Computed values

formula & space group & system & functional & remark & result & lab value \\
\hline
anti-Ruddlesden-Popper Ca4Sb2O & I4/mmm & (001) surface, ending in Ca over Sb & r2SCAN+rVV10 & - & outer atoms move out from slab middle (Ca) -0.10 Å & - \\
ThV2Si2C & P4/mmm & - & r2SCAN & - & states at the Fermi level 0.55 per eV per atom & - \\
Hf2Zn2SO5 & P1, #1 & - & HSE06 & - & longitudinal speed of sound in a polycrystal 5.836 km/s; transverse speed of sound in a polycrystal 2.984 km/s; elastic Debye temperature 423.9 K & - \\
TiHfBiKO6 & F-43m, #216 & - & r2SCAN & - & density 7.422 g/cm³; mean distance to the nearest neighbour 2.131 Å; lattice constant a 7.992 Å; mean distance from the Bi site to its 12 nearest neighbours 2.826 Å & - \\
Rb4TeSe & P4/mmm & - & r2SCAN+rVV10 shifted to the HSE06 gap & - & theoretical onset above band gap 0.30 eV; onset of direct absorption at 10 per μm 3.58 eV; direct absorption at 589 nm 0.00 per μm; efficiency of an ideal solar cell 0.5 μm thick by direct absorption 4.8 % & - \\
VUCsO6 & P2_1/c, #14 & (021) facet, terminated by half a layer of O, with Cs beneath, from the bulk band edges & r2SCAN & - & surface electron affinity 3.93 eV & - \\
triclinic ruthenium tetraphosphide & - & - & r2SCAN & - & bulk over shear modulus 1.35; longitudinal sound speed 8.07 km/s; transverse sound speed 4.93 km/s; mean sound speed 5.44 km/s; Debye temperature 648 K; minimum lattice thermal conductivity 1.6 W/(m K) & - \\
Al2Ga2InAs5 & I-4m2, #119 & - & PET-MAD-S 1.6 (machine-learned potential) & - & volume 23.9 Å³/atom & - \\
FeV2O4 & I41/a & - & r2SCAN+U & - & energy above hull 0.0 meV/atom; density 4.83 g/cm³ & FeV2O4 (spinel, Fd-3m): density 4.89 g/cm³ (X-ray density) \\
V2FeCuO7 & C2, #5 & - & r2SCAN+U & - & field gradient Vzz (Cu) 3.87 ×10²¹ V/m²; field gradient's asymmetry (Cu) 0.19; quadrupole coupling size (Cu) 20.6 MHz; highest NQR line (Cu) 10.3 MHz; field gradient Vzz (Fe) 3.01 ×10²¹ V/m²; field gradient's asymmetry (Fe) 0.01 & - \\
AlSiS & R-3m, #166 & electron carriers & r2SCAN with spin–orbit coupling & The undoped crystal's own electrons and holes change the coefficient by 10 μV/K or more up to 10¹⁸ per cm³ at 900 K, and the second set's often at heavier doping and lower temperature too. Those values hang on the gap, and on giving electrons and holes the same relaxation time. r2SCAN usually makes a gap too narrow. HSE06 gives these bands a gap of 1.47 eV & Seebeck coefficient at 300 K (doping 1e+18 per cm³) -554 μV/K; Seebeck coefficient at 300 K (doping 1e+19 per cm³) -357 μV/K; Seebeck coefficient at 300 K (doping 1e+20 per cm³) -168 μV/K; Seebeck coefficient at 300 K (doping 1e+21 per cm³) -40 μV/K & - \\
BeHgS2 & I-42d, #122 & - & r2SCAN shifted to the HSE06 gap & - & refractive index at long wavelengths 2.53; electronic permittivity 6.41; refractive index at 589 nm 2.72; birefringence at long wavelengths 0.155; birefringence at 589 nm 0.183; onset of direct absorption at 1 per μm 2.62 eV & - \\
InYSrCl6 & P-31c, #163 & - & r2SCAN+rVV10 & - & energy of formation -2.35 eV/atom & - \\
Mo3ZrS7Te & P3m1, #156 & neutral V_{Mo} (site 3 of 3), 36-site supercell, all Δμ = 0 relative to the elemental phases & rev-vdW-DF2 & - & defect formation energy 5.97 eV & - \\
Sr3LaAlNb4SiO14 & P21 & - & r2SCAN & - & electronic permittivity by r2SCAN 5.82 & - \\
NbWSe5 & P21/m & +1.6% biaxial strain in the (100) plane & r2SCAN+rVV10 & - & longest distance from W to its first shell of neighbours 2.824 Å; strain normal to the (100) plane -1.559 % & - \\